DFT results

1. monoclinic indium vanadium fluoride InVF4 (space group No. 15): r2SCAN+U asymptotic Curie temperature -22 K
2. orthorhombic lanthanum cobalt oxide La4CoO8 (space group No. 65): r2SCAN+U asymptotic Curie temperature 8.0 K
3. elpasolite Rb2NaCrF6: r2SCAN+U asymptotic Curie temperature -1.1 K
4. monoclinic calcium hafnium molybdenum oxide Ca2HfMoO6 (space group No. 14): r2SCAN+U asymptotic Curie temperature -5.5 K